Q: What does r²SCAN give for NaB2AsO6 (R-3)?
A: The volume of the conventional unit cell (hexagonal axes, 30 atoms) is 291.6 Å³ and the volume per atom is 9.720 Å³.

Q: What does r2SCAN-L give for Li8Ag (I4/mmm)?
A: The unit-cell volume is 320.3 Å³, the number of formula units Z is 2 and the volume per atom is 17.79 Å³.

Q: What does r²SCAN give for Ba2CrMoO6 (P63mc)?
A: The cell volume (Z = 2) is 269.0 Å³ and the volume per atom is 13.45 Å³.

Q: What does PBEsol give for Hg6Zn3Cd3Se4Te8 (C2)?
A: The cell volume is 1472 Å³ and the number of atoms in the cell is 48.

Q: What does PBEsol give for TlGa3Al2N6 (P3m1)?
A: The volume of the conventional unit cell (Z = 1) is 143.1 Å³.

Task: estimate the PBE result for ordered Hg0.5Zn0.5Te (P3m1).
Answer: cell volume 132.5 Å³, number of atoms in the cell 4 and volume per atom 33.12 Å³

Task: estimate the MACE-MPA-0+D3(BJ) (machine-learned potential) result for ZnScGaSe2STe (P1).
Answer: unit cell volume 183.3 Å³ and number of atoms in the cell 7

Q: What does r²SCAN give for Y4ScAlO9 (P21/c)?
A: The unit cell volume (Z = 4) is 848.4 Å³.

Q: What does r²SCAN give for Sr2CaTeO6 (P21/c)?
A: The conventional cell volume (20 atoms) is 279.0 Å³.

Task: estimate the r²SCAN result for Sc4ZrO (C2/c).
Answer: cell volume V (24 atoms) 478.9 Å³

Task: estimate the HSE06 result for L12-ordered Cu3Ag.
Answer: cell volume (4 atoms) 53.93 Å³

Task: estimate the r2SCAN+rVV10 result for NO3Br (P21).
Answer: cell volume 166.0 Å³ and number of atoms in the cell 10

Task: estimate the HISS result for HfSe (P63/mmc).
Answer: volume of the conventional unit cell 75.71 Å³ and number of atoms in the cell 4

Task: estimate the r2SCAN+D3(BJ) result for SeAt (P-1).
Answer: unit cell volume 167.7 Å³ and number of formula units Z 2

Q: What does HISS give for PtGe2 (Pnnm)?
A: The volume of the conventional unit cell (Z = 2) is 103.5 Å³.

Task: estimate the PET-OMAD-S+D3(BJ) (machine-learned potential) result for YOCl (R-3m).
Answer: volume of the unit cell (hexagonal axes, 18 atoms) 327.4 Å³ and volume per atom 18.19 Å³